Calculated properties

Q: What does MACE-MPA-0 (machine-learned potential) give for Cl_O (site 1 of 2) in Zr₄O (R-3, No. 148) (1 in 6)?
A: The substitution energy is 4.63 eV.

Task: estimate the r²SCAN result for Mg3AgGa12 (P4/mmm).
Answer: colour CIELAB (L*) 95, colour CIELAB (a*) 2, colour CIELAB (b*) 1 and colour CIELAB (C*) 2

Task: estimate the r²SCAN result for ScRh₂B₂ (I4/mmm, No. 139).
Answer: states at the Fermi level 0.36 per eV per atom

Q: What does r²SCAN+rVV10 with HSE06 band edges give for R-3m CuAlO2(01-12) on F-43m LiAlSi(110)?
A: The valence offset (film less substrate) is -1.97 eV and the conduction offset (film less substrate) is 1.07 eV.

Task: estimate the r²SCAN+U result for PbMnF₄ (C2/c, No. 15).
Answer: sizes of spin moments (with spin-orbit coupling, Mn) 4.24 μB

Task: estimate the r²SCAN result for V₆FePd (Pm-3, No. 200).
Answer: mean spins within spheres (Fe) 1.98 μB

Q: What does r²SCAN+rVV10 with HSE06 band edges give for phosphorene monolayer/Zn (10-10) (remark: this method failed a lab check: a barrier's change between two contacts, against spectra)?
A: The electron barrier is 0.389 eV and the hole barrier is 1.128 eV.

Q: What does r²SCAN+rVV10 and r²SCAN give for PdP₂S₆ (C2, No. 5) (remark: signs depend on the cell's orientation)?
A: The piezoelectric strain coefficient (d14) is -4.2 pC/N, the piezoelectric strain coefficient (d16) is -7.4 pC/N, the piezoelectric strain coefficient (d21) is -3.5 pC/N, the piezoelectric strain coefficient (d22) is 3.6 pC/N, the piezoelectric strain coefficient (d23) is 0.0 pC/N and the piezoelectric strain coefficient (d25) is -3.1 pC/N.

Q: What does r²SCAN+rVV10 give for a (100)-oriented surface of NbRe₅Te₈ (P1, No. 1) (remark: may be polar)?
A: The surface energy is 0.40 J/m2.

Task: estimate the r²SCAN result for KCuSe (P6₃/mmc, No. 194).
Answer: mean electron effective mass 0.14 m_e

Q: What does BEEF-vdW give for BiSbO₄ (P1, No. 1) (remark: doubtful)?
A: The hole mass (harmonic mean over directions) is 4.318 m_e.

Task: estimate the r²SCAN result for HfTi₄N₆ (Cmcm, No. 63).
Answer: shear modulus 169 GPa, Young's modulus 419 GPa, Poisson ratio 0.24, density 6.83 g/cm³, hydrostatic bulk modulus 264 GPa and universal anisotropy index 0.20